Cr1 Ni14 Pt1 (P4/mmm, No. 123) by DFT (r2SCAN) => Drude plasma frequency 4.53 eV, root-mean-square Fermi velocity 2.75 ×10⁵ m/s, bulk resistivity × electron mean free path 8.12 ×10⁻¹⁶ Ω m², lowest plasma frequency ωp 4.39 eV, max. plasma freq. 4.61 eV, resistivity–mean free path product along the best axis 7.84 ×10⁻¹⁶ Ω m²